DFT results

Task: estimate the rVV10 result for HRhS2 in Pmn21.
Answer: formation energy -0.4 eV per atom

Q: What does DFT-PBEsol give for cubic RhGa in Pm$\bar{3}$m (constrained to the CoGa lattice) (remark: without LO-TO splitting)?
A: The highest optical phonon frequency at Γ is 282 cm^-1.

Q: What does DFT-r2SCAN give for orthorhombic Ta$_{16}$B$_{15}$ in Cmm2?
A: The shear elastic modulus is 215 GPa and the Young modulus is 517 GPa.

Q: What does r2SCAN with HSE06 band edges give for F at the O position in triclinic NaAu(IO$_3$)$_4$ in P1 (1a (0.85, 0.34, 0.55))?
A: The number of unpaired spins in charge state +1 is 0.00, the number of unpaired spins in charge state 0 is 1 and the number of unpaired spins in charge state -1 is 0.00.

Task: estimate the DFT-r2SCAN result for a neutral vacancy on the O sublattice in monoclinic SrTi(PO$_4$)$_2$ in C2/c (8f position, fractional coordinates 0.05, 0.28, 0.1, oxygen-rich environment).
Answer: formation energy before relaxation 4.86 eV and change in total magnetic moment 0.0 μ_B

Task: estimate the r2SCAN+rVV10 result for L12 Ni$_3$Si (111) on top of hexagonal MoTe$_2$ (0001) (remark: this method failed a lab check: work of separation).
Answer: ideal work of separation 1.02 J m⁻²

Task: estimate the DFT-r2SCAN result for trigonal TiMnAs$_2$ in P$\bar{3}$m1.
Answer: optical dielectric constant (real part, 633 nm) 2.6 and imaginary permittivity ε″ at 633 nm 18

Q: What does PET-MAD-S 1.6 (machine-learned potential) give for Pt10GaPb in Pmmm?
A: The volume per atom is 16 Å³ per atom.

Q: What does TM give for hexagonal TiPdNiAl in P$\bar{6}$m2?
A: The mean density of states in a window of roughly ±0.2 eV centred on E$_F$ is 0.718 states/eV per atom.

Q: What does DFT-r2SCAN give for ScGeTe in P4/nmm?
A: The volume-normalised absorption cross-section of a small spherical particle in water over 400–700 nm is 16 μm²/μm³ and the volume-normalised absorption cross-section of a small spherical particle in water over 700–1350 nm is 7.7 μm²/μm³.

Task: estimate the DFT-r2SCAN result for ZrRhIrZn in F-43m.
Answer: 4d orbital population per Zr atom (occupied states) 3.1, normalized first moment of the occupied Zr 4d projected density of states about E$_F$ -3.43 eV, 4d orbital population per Rh atom (occupied states) 8.4, normalized first moment of the occupied Rh 4d projected density of states about E$_F$ -2.99 eV, 5d orbital population per Ir atom (occupied states) 8.2 and normalized first moment of the occupied Ir 5d projected density of states about E$_F$ -3.13 eV

Task: estimate the HSE06 with spin–orbit coupling result for Si/Si0.40625Ge0.59375 on Si(001).
Answer: ΔE$_c$ (Si$_{0.40625}$Ge$_{0.59375}$ relative to Si) 0.210 eV, ΔE$_v$ (Si relative to Si$_{0.40625}$Ge$_{0.59375}$) -0.620 eV, calculated band gap E$_g$ of Si 1.123 eV and calculated band gap E$_g$ of Si$_{0.40625}$Ge$_{0.59375}$ 0.713 eV

Task: estimate the DFT-r2SCAN result for orthorhombic Sr$_3$Ge$_5$ in Fdd2.
Answer: free-carrier plasma frequency 1.07 eV, rms band velocity at the Fermi level 2.57 ×10⁵ m/s, ρλ 122 ×10⁻¹⁶ Ω m², ω$_p$,min 0.75 eV, largest principal value of ω$_p$ 1.21 eV and resistivity × MFP along the best axis 98.5 ×10⁻¹⁶ Ω m²

Q: What does HSE06 with spin–orbit coupling give for Cd$_x$Mg$_{1-x}$S (x = 0.1875)/Hg$_x$Mg$_{1-x}$S (x = 0.0625) on a (001) Hg$_{0.3125}$Mg$_{0.6875}$S substrate?
A: The ΔE$_c$ (Hg$_{0.0625}$Mg$_{0.9375}$S relative to Cd$_{0.1875}$Mg$_{0.8125}$S) is -0.0880 eV, the ΔE$_v$ (Cd$_{0.1875}$Mg$_{0.8125}$S relative to Hg$_{0.0625}$Mg$_{0.9375}$S) is -0.0228 eV, the calculated band gap E$_g$ of Cd$_{0.1875}$Mg$_{0.8125}$S is 3.86 eV and the calculated band gap E$_g$ of Hg$_{0.0625}$Mg$_{0.9375}$S is 3.75 eV.

Task: estimate the r2SCAN+U+rVV10 result for monoclinic CaCuCl$_4$ in P2$_1$/c.
Answer: formation energy -1.7 eV per atom

Task: estimate the r2SCAN with the coupling to phonons result for cubic TiTaRu$_2$ in Fm$\bar{3}$m.
Answer: γ (r2SCAN) 11.59 mJ/(mol K²)

Q: What does HSE06 with spin–orbit coupling give for In$_{0.875}$Al$_{0.125}$P$_{0.9375}$Sb$_{0.0625}$/InP on a (110) InP substrate?
A: The ΔE$_c$ (InP relative to In$_{0.875}$Al$_{0.125}$P$_{0.9375}$Sb$_{0.0625}$) is -0.0766 eV, the ΔE$_v$ (In$_{0.875}$Al$_{0.125}$P$_{0.9375}$Sb$_{0.0625}$ relative to InP) is 0.170 eV, the calculated band gap E$_g$ of In$_{0.875}$Al$_{0.125}$P$_{0.9375}$Sb$_{0.0625}$ is 1.29 eV and the calculated band gap E$_g$ of InP is 1.38 eV.

Q: What does DFT-r2SCAN give for monoclinic La$_8$Ni$_2$C in C2/m?
A: The ρ × λ (worst axis) is 37.1 ×10⁻¹⁶ Ω m² and the transport spin polarization is 9 %.

Q: What does DFT-HSE06 give for Cu at the Mg position in monoclinic MgAuAg$_3$ in C2/c (1 out of 6)?
A: The mean density of states in a window of roughly ±0.4 eV centred on E$_F$ is 0.228 states/eV per atom.

Task: estimate the DFT-r2SCAN result for CaRhGa2 in Cmcm.
Answer: first-neighbor distance r(Rh–Ga) 2.54 Å and first-neighbor distance r(Ca–Rh) 2.86 Å

Q: What does DFT-r2SCAN give for the (001) face of triclinic Cr$_4$Al$_{11}$ in P$\bar{1}$ (Cr termination above Al)?
A: The mean tensile surface stress (τ$_{11}$ + τ$_{22}$)/2 is 0.0 N/m.

Task: estimate the DFT-PBEsol result for Zr2Zn in I4/mmm.
Answer: bulk modulus 106 GPa

Task: estimate the r2SCAN with HSE06 band edges result for PtAl2 on AlN(000-1) (remark: this method failed its lab check).
Answer: electron Schottky barrier 2.39 eV and hole Schottky barrier 3.22 eV

Q: What does DFT-HSE06 give for triclinic TaSeO$_5$ in P1?
A: The ε$_{inf}$ is 3.33, the refractive index n is 1.82, the linear birefringence is 0.071, the below-bandgap Fresnel reflectance is 0.085 and the electronic polarisability is 11.3 Å³ per formula unit.

Task: estimate the r2SCAN+rVV10 result for La3AuTe2 in C2/m.
Answer: free-carrier plasma frequency 1.79 eV, rms band velocity at the Fermi level 2.10 ×10⁵ m/s, ρλ 34.6 ×10⁻¹⁶ Ω m², ω$_p$,min 1.36 eV, largest principal value of ω$_p$ 2.04 eV and resistivity × MFP along the best axis 27.3 ×10⁻¹⁶ Ω m²

Task: estimate the DFT-r2SCAN result for the (100) face of tetragonal BaPd$_2$P$_4$ in I4/mmm (d$_{slab}$ = 13.6 Å).
Answer: nearest-neighbor distance averaged over all atoms 2.387 Å, slab thickness between the outermost nuclei 13.41 Å and minimum interatomic distance 2.173 Å

Q: What does r2SCAN with HSE06 band edges give for S on Se's site in Mg2Zn3SeS4 in I-4m2 (in the growth that favours it most) (remark: Its formation energy is below zero at every Fermi level, so either the crystal takes up this defect in bulk, or a competing phase that would limit it isn't listed)?
A: The defect formation energy at mid-gap is -0.19 eV.

Task: estimate the TM result for tetragonal ZrAg$_2$ in I4/mmm (remark: doubtful: it includes the strain energy of another functional's geometry).
Answer: formation energy 0.0 eV per atom

Task: estimate the r2SCAN+rVV10 result for a Cu$_3$Au (111)/β-NaFeO2-type LiGaO$_2$ (010) stack (remark: this method failed a lab check: a work of adhesion's change between two substrates).
Answer: ideal work of separation 1.12 J m⁻², W$_{adh}$ (upper limit 2 × metal surface energy) 1.12 J m⁻² and wetting angle θ 108 deg

Task: estimate the DFT-r2SCAN result for the Zr$_3$Ir/AlP (001) metal-semiconductor junction.
Answer: interface energy E$_{int}$ -0.11 J m⁻²

Task: estimate the PET-OMat-S (machine-learned potential) result for orthorhombic Ru$_2$AgCu$_3$ in Amm2 (uniaxial [001] strain of +3%).
Answer: total energy per atom referenced to zero strain 4.340 meV per atom and axial stress under uniaxial loading (tensile positive) 3.227 GPa

Q: What does DFT-r2SCAN give for monoclinic MoRu$_2$ in C2/m (remark: metallic, and in good metals electrons carry most of the heat)?
A: The Pugh's ratio B/G is 2.08, the v$_l$ is 6.57 km s⁻¹, the sound velocity v$_T$ (shear mode) is 3.55 km s⁻¹, the mean sound velocity v$_m$ is 3.97 km s⁻¹, the characteristic Debye temperature Θ is 488 K and the minimal lattice thermal conductivity (k$_{min}$) is 1.3 W/m-K.